Simulation summary

In4SbTe3 (space group I4/mmm) | the Boltzmann equation for a metal (r²SCAN, scaled by Ziman's formula, with PBEsol's spin-orbit correction) | resistivity due to phonon scattering at 77 K, calculated with Ziman's formula: 4.16 μΩ·cm